Computed values

formula; space group; case; functional; remark; result
Ge4 La2 Mg1 Ni3; P-4m2, No. 115; -; r2SCAN meta-GGA; -; "mean Bader basin volume (La) 21.3 Å³; mean Bader basin volume (Mg) 6.0 Å³; mean Bader basin volume (Ni) 15.8 Å³; mean Bader basin volume (Ge) 21.5 Å³"
As1 Cd1 Na1 O4; I-4, No. 82; at the lattice parameters of NaZnAsO4; DFT-LDA; -; mean electron mass 0.39 electron masses
B2 Mn3(101) surface; P4/mbm, No. 127; 5.1 Å thick; GGA-PBEsol; -; "mean distance to the nearest neighbour 1.955 Å; distance between the film's outermost nuclei 4.561 Å; shortest distance between two atoms 1.784 Å"
C7H19IN2; P21; -; r2SCAN+rVV10; -; "electron density of states mass 3.5 m_e; effective density of conduction states at 300 K 1.7e+20 per cm³; distance to the next conduction band 0.00 eV; hole mass 7.3 m_e; hole density of states mass 9.1 m_e; effective density of valence states at 300 K 6.9e+20 per cm³"
Bi10 Ca2 O17; P1, No. 1; -; r2SCAN+rVV10; -; "mean Bader charge (Ca) 1.61 e; mean Bader charge (Bi) 1.82 e; mean Bader charge (O) -1.26 e"
C1 Ge2 Pb2 Sn1; I-4m2, No. 119; -; r2SCAN meta-GGA; -; energy of formation 0.7 eV per atom
hexagonal Al4SiC4; -; -; GGA-PBEsol; without LO-TO splitting; top optical phonon 888 cm⁻¹
Fe4 Mo6 O24 Zn3; P-1, No. 2; -; r2SCAN+U; -; "effective density of valence states at 300 K 1.4e+20 per cm³; distance to the next valence band of its spin 0.07 eV; distance to the valence top of the other spin 1.74 eV"
Sr2CaCu9; R-3m; -; r2SCAN meta-GGA; -; "colour CIELAB (L*) 81; colour CIELAB (a*) 4; colour CIELAB (b*) 5; colour CIELAB (C*) 6"
Ba2 K1 Nb2 O9 Ru1(11-22) surface; P-3m1, No. 164; -; r2SCAN meta-GGA; -; surface energy 1.3 J/m²
F2 O9 Pb2 Ti4; C2/m, No. 12; -; r2SCAN meta-GGA; -; "strongest infrared line 501 cm-1; strongest infrared line's intensity 5406 km/mol; total infrared intensity 29000 km/mol; highest polar longitudinal frequency 942 cm-1"
Li4 Np1 Sc3 Te8; R-3m, No. 166; -; r2SCAN+rVV10; -; site moments (Np) 3.75 μB
ScCuZn4; Pmma; -; r2SCAN meta-GGA; -; "colour CIELAB (L*) 81; colour CIELAB (a*) 0.00; colour CIELAB (b*) 1; colour CIELAB (C*) 2"
Au1 Ba4 Te3; Pmmm, No. 47; -; r2SCAN+rVV10; -; site moments (Au) 0.09 μB
Sr5V3O12Cl; P63/m; -; r2SCAN meta-GGA; -; energy of formation -3.1 eV per atom
Cs1 I3; R-3m, No. 166; -; GGA-PBEsol; -; "lowest optical phonon at the zone centre (negative if imaginary) 33.80 cm⁻¹; mean electronic relative permittivity 4.655; long-wavelength refractive index (mean over directions) 2.158; birefringence (extraordinary less ordinary index) 0.816"